{"compound": "(100)-oriented GaAl4As3Sb2 surface", "space_group": "I-4m2, tetragonal", "system": "8.3 Å film", "method": "r2SCAN+D3(BJ)-ATM+SOC", "remark": "doubtful: it includes the strain energy of another functional's geometry", "surface energy [J/m2]": 0.80}
{"compound": "(10-14)-oriented Ti3Re2AlB4 surface", "space_group": "P63/mmc, hexagonal", "method": "r2SCAN", "surface energy [J/m2]": 2.73}
{"compound": "(111)-oriented Er3Cu3Sb4 surface", "space_group": "I-43d, cubic", "method": "r2SCAN", "remark": "may be polar", "surface energy [J/m2]": 1.17}
{"compound": "(100)-oriented La3Ni2Ge2 surface", "space_group": "Immm, orthorhombic", "system": "4.3 Å film", "method": "HSE06", "remark": "doubtful: it includes the strain energy of another functional's geometry", "surface energy [J/m2]": 1.08}